DFT results

Calculations on LuAuO2 (space group R-3m, rhombohedral) with DFT-HSE06 yield a cell volume (hexagonal axes) of 189.5 Å³ and a number of atoms in the cell of 12.

With r²SCAN+rVV10, we obtain for Rb2InNpBr6 (space group P21/c, monoclinic) a cell volume of 747.4 Å³, a number of atoms in the cell of 20 and a volume per atom of 37.37 Å³.

With PET-MAD-S 1.6 (machine-learned potential), we obtain for AgPt3 (space group Pmmm, orthorhombic) a cell volume of 63.26 Å³ and a number of formula units Z of 1.

Calculations on Ta10AgAu (space group C2/m, monoclinic) with EAM (force field) yield a cell volume of 437.4 Å³ and a number of atoms in the cell of 24.

With DFT-r2SCAN, we obtain for Mn3IrSi (space group P213) (remark: doubtful) a cell volume of 287.9 Å³ and a number of formula units Z of 4.

With rVV10, we obtain for C16Co3CrNO14 (space group P21/m, monoclinic) a cell volume (Z = 2) of 1070 Å³.

With SevenNet-0 (machine-learned potential), we obtain for SrNi2As2 (space group I4/mmm) a cell volume (Z = 2) of 180.0 Å³.

With DFT-r2SCAN, we obtain for NdCoC2 (space group Cc, monoclinic) a cell volume of 206.4 Å³ and a number of atoms in the cell of 16.

With DFT-r2SCAN, we obtain for Ba2CaIn2O6 (space group I4/mmm, tetragonal) a cell volume (Z = 2) of 351.6 Å³.

Calculations on BaSrCu4 (space group Immm) with r²SCAN+rVV10 yield a cell volume of 273.6 Å³, a number of formula units Z of 2 and a volume per atom of 22.80 Å³.

With WC, we obtain for TiTaMoSi6 (space group P2) a cell volume of 125.0 Å³ and a number of atoms in the cell of 9.

With DFT-PBEsol, we obtain for SrScAu2Zn2 (space group C2/m) a cell volume of 251.2 Å³ and a number of formula units Z of 2.

Calculations on Rh6Al6SiGe2 (space group R-3) with HISS yield a cell volume (hexagonal axes) of 668.7 Å³ and a number of atoms in the cell of 45.

With BLYP, we obtain for Rb3Sb2Br9 (space group P-3m1, trigonal) a cell volume of 601.9 Å³ and a number of formula units Z of 1.

Calculations on Cr2Pd9Bi (space group P4/mmm, tetragonal) with DFT-r2SCAN yield a cell volume (Z = 1) of 186.7 Å³.

With DFT-PBEsol, we obtain for MgHgS2 (space group R3m, rhombohedral) a cell volume (hexagonal axes) of 287.3 Å³ and a number of atoms in the cell of 12.

Calculations on Ca2Ir2In (space group P4/mbm, tetragonal) with DFT-PBEsol yield a cell volume (Z = 2) of 213.4 Å³.

Calculations on Cd5SeTe4 (space group Imm2, orthorhombic) with DFT-r2SCAN yield a cell volume (20 atoms) of 677.9 Å³.

With DFT (LDA), we obtain for Y3Ru2Sn (space group P4/mmm, tetragonal) a cell volume (6 atoms) of 123.6 Å³ and a volume per atom of 20.61 Å³.

Calculations on EuSnN2 (space group P3m1, trigonal) with PET-OMat-S (machine-learned potential) yield a cell volume (Z = 1) of 73.89 Å³.

Calculations on LiNbFeSn (space group F-43m, cubic) with DFT-r2SCAN yield a cell volume (16 atoms) of 229.2 Å³.

With DFT-r2SCAN, we obtain for scandium (space group Fm-3m, cubic) a cell volume (4 atoms) of 102.1 Å³.

With DFT-r2SCAN, we obtain for Rb3Ag2HgF9 (space group P-3m1, trigonal) a cell volume (Z = 1) of 258.3 Å³.

Calculations on Au9In3BiSb2 (space group R3, rhombohedral) with DFT-r2SCAN yield a cell volume (hexagonal axes, 45 atoms) of 1021 Å³ and a volume per atom of 22.69 Å³.

With DFT-r2SCAN, we obtain for BaVC (space group P4/nmm) a cell volume (Z = 2) of 136.4 Å³.

With DFT-r2SCAN, we obtain for CaBe2Si2 (space group I4/mmm) a cell volume of 150.8 Å³ and a number of formula units Z of 2.

Calculations on Co2Fe3Sb(PO4)6 (space group P1, triclinic) with r²SCAN+U yield a cell volume (Z = 1) of 438.5 Å³.

With r²SCANh+SOC, we obtain for LiICl2 (space group P63/mmc, hexagonal) a cell volume (8 atoms) of 217.2 Å³ and a volume per atom of 27.15 Å³.

Calculations on BaNb2F6 (space group P-31m, trigonal) with PET-MAD-S 1.6 (machine-learned potential) yield a cell volume (Z = 1) of 136.5 Å³.

Calculations on Hf2TiCrN4 (space group Cmmm, orthorhombic) with DFT-PBEsol yield a cell volume of 164.8 Å³, a number of formula units Z of 2 and a volume per atom of 10.30 Å³.

With DFT-r2SCAN, we obtain for LuYB4 (space group P6/mmm, hexagonal) a cell volume of 69.72 Å³, a number of formula units Z of 1 and a volume per atom of 11.62 Å³.

Calculations on RbCdIrI4Cl2 (space group C2, monoclinic) with DFT-PBEsol yield a cell volume of 654.0 Å³ and a number of atoms in the cell of 18.